First-principles data

[r²SCAN] pyrite-type PdSb2: bulk modulus = 96 GPa